Simulation summary

La2PdCu (space group Amm2); LDA; cell volume V (Z = 2): 188.3 Å³; volume per atom: 23.54 Å³
ordered Cd0.5Hg0.5S (space group #115); r2SCAN+D4; unit-cell volume: 102.1 Å³; number of atoms in the cell: 4
ReTaSSe3 (space group #156); PBE+D3(BJ); volume of the conventional unit cell (Z = 1): 117.0 Å³
CuNi (space group #164); EAM (force field); volume of the conventional unit cell: 46.07 Å³; number of formula units Z: 2; volume per atom: 11.52 Å³
NaMg4SbBi2 (space group #123); PBEsol; unit cell volume (8 atoms): 237.4 Å³; volume per atom: 29.68 Å³
ZnCuAgSiS4 (space group #82); HSE06; cell volume V: 313.8 Å³; number of atoms in the cell: 16
Cs2Ti2TeSe3 (space group P1); HSE06; conventional cell volume: 308.0 Å³; number of atoms in the cell: 8
Cu2Ti (space group #63); r2SCAN; unit-cell volume (Z = 4): 156.7 Å³